TiTaW4 [F-43m, no. 216] | r²SCAN | conventional cell volume 414.1 Å³ | number of formula units Z 4
Mg3Co2Ga7 [C2/c, no. 15] | r²SCAN | unit cell volume (48 atoms) 779.0 Å³ | volume per atom 16.23 Å³